Q: What does PBEsol+DMFT at 600 K with a fixed double counting give for Ca5NiPd2N2 (P4/mmm) (double counting: fixed, bands: pbesol, kelvin: 600)?
A: The minimum of the magnetic-ion character at the VBM and at the CBM (DMFT, 0 if gapless or if the gap is set by a wide band) is 0.00 %.

Task: estimate the HSE06 result for Ba5IrBr5 (C2/m).
Answer: magnitude of the largest Ir magnetic moment within atomic spheres 0.20 μ_B